Calculated properties

Ti2InC MAX phase was studied in r2SCAN meta-GGA, where its volume of the conventional unit cell equals 120.1 Å³ and its number of formula units Z equals 2. CoNi3Si8 (Cmmm) was studied in GFN1-xTB (tight binding), where its conventional cell volume (24 atoms) equals 348.9 Å³ and its volume per atom equals 14.54 Å³. Within r²SCAN+D4, GaMoTe3 (P3, no. 143) is found to have a volume of the unit cell of 1729 Å³, a number of atoms in the cell of 60 and a volume per atom of 28.82 Å³. Within optB88-vdW, HfSeH2 (R-3m, no. 166) is found to have a conventional cell volume (hexagonal axes, 24 atoms) of 310.4 Å³ and a volume per atom of 12.93 Å³. Within r2SCAN meta-GGA, Ti2AlGeSi2 (Amm2, no. 38) is found to have a cell volume V of 179.2 Å³, a number of formula units Z of 2 and a volume per atom of 14.93 Å³. Within r2SCAN meta-GGA, Sr2SnO4 (Cmce, no. 64) is found to have a unit cell volume (Z = 4) of 416.1 Å³. Within DFT (PBEsol), W2P3N (Cm, no. 8) is found to have a volume of the unit cell (12 atoms) of 171.6 Å³. Within HSE06 hybrid DFT, BeAs2 (C2/c, no. 15) is found to have a unit cell volume of 899.0 Å³ and a number of formula units Z of 16. Cs2Li7Sb3 (R3m, no. 160) was studied in r²SCAN+rVV10, where its volume of the unit cell (hexagonal axes) equals 975.6 Å³ and its number of atoms in the cell equals 36. CsP4H7 (P1, no. 1) was studied in r2SCAN meta-GGA, where its unit cell volume (12 atoms) equals 211.0 Å³. Within SCAN, CdSiO3 (P21/c, no. 14) is found to have a volume of the unit cell of 759.0 Å³ and a number of formula units Z of 12. Within DFT (PBEsol), KPaF6 (Fm-3m, no. 225) is found to have a cell volume V (Z = 4) of 851.5 Å³. AuCu3-type LaSn3 was studied in DFT (PBE), where its unit cell volume equals 111.6 Å³ and its number of atoms in the cell equals 4. Ba2VS4 (P21/m) was studied in r²SCAN+rVV10, where its cell volume V (14 atoms) equals 378.6 Å³ and its volume per atom equals 27.04 Å³. Ga2BP3 (Imm2, no. 44) was studied in HSE06 hybrid DFT, where its unit-cell volume equals 204.2 Å³ and its number of formula units Z equals 2. Zn4FeSe5 (Cm, no. 8) was studied in r2SCAN meta-GGA, where its unit cell volume equals 455.4 Å³ and its number of atoms in the cell equals 20. Within DFT-LDA, Pd2SnGe (Pmn21, no. 31) is found to have a unit cell volume of 136.0 Å³, a number of atoms in the cell of 8 and a volume per atom of 17.01 Å³. Within DFT (PBE), AlBAs2 (R3m, no. 160) is found to have a unit cell volume (hexagonal axes) of 223.8 Å³, a number of atoms in the cell of 12 and a volume per atom of 18.65 Å³. Within r²SCAN+SOC, La2ZnGa3Al4 (P-4m2, no. 115) is found to have a volume of the unit cell of 203.0 Å³ and a number of formula units Z of 1. FeCo2Ir2ZnGa2 (P4mm) was studied in r2SCAN meta-GGA, where its unit cell volume equals 100.9 Å³ and its number of formula units Z equals 1. Within r2SCAN meta-GGA, Ti2ReOs (Fm-3m, no. 225) is found to have a unit-cell volume (16 atoms) of 236.3 Å³. Within r²SCAN+rVV10, BaHgS2 (Pmc21) is found to have a cell volume of 444.6 Å³, a number of formula units Z of 4 and a volume per atom of 27.79 Å³. SrPd2Sn (R-3m, no. 166) was studied in DFT (PBEsol), where its volume of the conventional unit cell (hexagonal axes, 12 atoms) equals 280.4 Å³. Mn7Fe16O32 (P-1) was studied in r²SCAN+U, where its unit-cell volume equals 611.6 Å³, its number of atoms in the cell equals 55 and its volume per atom equals 11.12 Å³.